Computed values

TiZn2Ga (P4/mmm), on the lattice of VZn2Ga
functional: vdW-DF2
minimum optical phonon frequency ω_min at the Γ point (imaginary modes negative): 130.0 cm-1

HfMnZn2 (Fm-3m)
functional: r²SCAN
mass per unit volume: 9.59 g/cm^3
E_compound − E_competing phases: 72 meV/atom
cohesive energy (E_coh): 3.29 eV/atom
total density of states (TDOS) at E_F: 0.49 per eV per atom

Ti7Ge (Pm-3)
functional: r²SCAN
mass per unit volume: 5.071 g/cm^3
mean distance to the closest neighbouring atom: 2.615 angstrom
lattice parameter along the a axis: 5.111 angstrom
mean distance between the Ti site and its first-shell neighbors: 2.955 angstrom

CsKNaP (P-3m1, No. 164)
functional: PBEsol
remark: doubtful: it relaxed to a cell whose proportions differ from the given one's by over 8%
incompressibility: 10 GPa

Ta5W4B2 (Cmmm), (131) surface
functional: r²SCAN
surface energy σ: 3.40 J m⁻²

LaCo2Ga2 (Fmmm, No. 69)
functional: r²SCAN
average volume per atom: 17.5 Å^3/atom

CrPd2Si3 (Pmc2_1, No. 26)
functional: r²SCAN
Bader volume averaged over Cr sites: 10.5 Å^3
Bader volume averaged over Pd sites: 16.6 Å^3
Bader volume averaged over Si sites: 12.8 Å^3

Ir(001) on ZnTiO3(10−14) (ilmenite structure)
functional: r2SCAN+rVV10
interlayer distance at the interface: 1.52 angstrom

Sr2TaN3 (C2/c, No. 15), C(N), site 4e at 0 0.58 0.25
functional: r2SCAN with HSE06 band edges
remark: further charges may be stable
emission FWHM at room temperature for electron capture in charge state 0: 0.40 eV

Y4SnTe3 (Cmmm, No. 65), 119Sn Mössbauer spectrum
functional: r2SCAN+rVV10
δ(Sn) relative to CaSnO3 or SnO2: 1.84 mm/s
tin quadrupole splitting Δ: 0.07 mm/s
principal EFG component V_zz at the Sn site: 0.75 ×10²¹ V/m²
asymmetry parameter η of the Sn EFG tensor: 0.99

BaRa3Te4 (Pm-3m, No. 221)
functional: HSE06
calculated band gap: 2.51 eV

Ta3Nb2Ag (P4/mmm)
functional: PBEsol
minimum optical phonon frequency ω_min at the Γ point (imaginary modes negative): 75.18 cm-1
ab-plane electron-phonon resistivity at room temperature: 25.48 μΩ-cm
phonon-limited electrical resistivity ρ_c at room temperature: 59.14 μΩ-cm
λ: 0.790
electron MFP at room temperature: 3.373 nm

In2S2Se(001) slab (C2/c, No. 15), 6.0 Å film
functional: HSE06
CBM depth below vacuum: 4.35 eV

Ba4Nb2O9 (P-3m1)
functional: r²SCAN
incompressibility: 85 GPa

CaWON2 (Pmc2_1, No. 26)
functional: r2SCAN + SOC
hole-band spin splitting: 4 meV
spin splitting Δ_CB: 53 meV

Pd5Cu (Cmmm, No. 65), +1.5% biaxial strain in the (001) plane, other dimensions held
functional: PBEsol
remark: doubtful: two programs disagree under PBEsol
strain energy: 7.735 meV/atom

LiGeNbO5 (Pnma, No. 62)
functional: r²SCAN
minimum germanium–oxygen bond distance d_min: 1.74 angstrom
minimum niobium–oxygen bond distance d_min: 1.80 angstrom
minimum lithium–oxygen bond distance d_min: 2.01 angstrom

KSb (P2_1/c, No. 14)
functional: r2SCAN+rVV10
cohesive energy per atom: 2.43 eV/atom

Si-B-Ca-O-N glass (cation ratio Si:B:Ca = 71:21:8, N/(N+O) = 0.2)
functional: r2SCAN+rVV10
remark: a learned potential made the glass
isochoric specific heat capacity from harmonic phonons at 500 K: 0.994 J/(g K)
isochoric specific heat capacity from harmonic phonons at 600 K: 1.06 J/(g K)

La8Ir4Ag (C2/m, No. 12)
functional: r²SCAN
Ag 4d electron count per atom (filled states): 9.8
barycentre of the filled part of the Ag 4d band referenced to the Fermi energy: -5.24 eV

orthorhombic BiInO3(110) grown on cubic SrO(100)
functional: r2SCAN+rVV10 with HSE06 band edges
E_v(BiInO3) - E_v(SrO): -0.04 eV

Tl3NbSe3S (R3m, No. 160)
functional: r2SCAN+rVV10
principal EFG component V_zz at the Tl site: -12.3 ×10²¹ V/m²
asymmetry parameter η of the Tl EFG tensor: 0.20
principal EFG component V_zz at the Nb site: -0.56 ×10²¹ V/m²
asymmetry parameter η of the Nb EFG tensor: 0.00
Nb NQCC (absolute value): 4.37 MHz
highest zero-field quadrupole resonance frequency of the Nb nuclei: 0.728 MHz

Cs2Au2UTe4 (C2/m, No. 12)
functional: r2SCAN+rVV10
g(E_F): 0.28 per eV per atom

cuprostibite (dicopper antimonide), (001) facet, Sb-terminated, with Cu beneath
functional: r²SCAN
outward relaxation of surface Sb atoms relative to the slab center: 0.10 angstrom